Nb3TiTa2 in R-3m, with the lattice vectors of Ta2Nb3V; r2SCAN meta-GGA (remark: without LO-TO splitting); ω_max(Γ) 377 cm^-1
Sr2Cu3O5 in Cmmm; r2SCAN meta-GGA; root mean square displacement (RMSD) of O along the crystallographic a axis at 298 K 0.075 Å; rms vibrational amplitude of O in the b direction at 298 K 0.072 Å; r.m.s. amplitude of thermal vibration of O along the c-axis at T = 298 K 0.111 Å
MgK2RbCl5 in Immm; r2SCAN+rVV10; electron effective mass along the a axis 0.44 mₑ; c-axis electron effective mass 0.44 mₑ; effective mass of electrons along the crystallographic b axis 0.50 mₑ
Sr5O14P3 in P6_3/m, absolute temperature 300 K; r2SCAN meta-GGA; heat-carrier mean free path (median) 14 nm; median heat-carrier speed 2.9 km s⁻¹; median phonon scattering time for heat-carrying modes 5.1 ps
BiLaSr2O6 in R-3, electron carriers; HSE06+SOC; maximum power factor divided by relaxation time at 300 K 9.8 ×10¹⁰ W/(m K² s); maximum power factor divided by relaxation time at 600 K 28 ×10¹⁰ W/(m K² s); maximum power factor divided by relaxation time at 900 K 45 ×10¹⁰ W/(m K² s)
Na2NiAlF7 in Imma; r2SCAN+U; C44 54.2 GPa; C55 32.8 GPa; C66 44.9 GPa
Al2AsSb in P-4m2; DFT-LDA; electron effective mass 0.14 mₑ
Fm-3m Au(111) on top of I4_1/a SrZnF4(101); r2SCAN+rVV10 with HSE06 band edges (remark: this method failed a lab check: a barrier's change between two metals on one substrate); n-SBH 3.61 eV; p-SBH 4.04 eV